Simulation summary

Calculations on Pb13Bi10Te15 (space group R3m) with r2SCAN+rVV10 yield a unit cell volume (hexagonal axes, 114 atoms) of 3908 Å³.
With DFT (PBEsol), we obtain for GaScN2 (space group P-4m2) a unit cell volume of 51.23 Å³ and a number of formula units Z of 1.
With r2SCAN+rVV10, we obtain for germanium disulfide (space group #55) a unit cell volume of 287.5 Å³ and a number of atoms in the cell of 12.
Calculations on In4TeSe2S (space group #156) with MACE-MPA-0+D3(BJ) (machine-learned potential) yield a unit cell volume (8 atoms) of 243.9 Å³.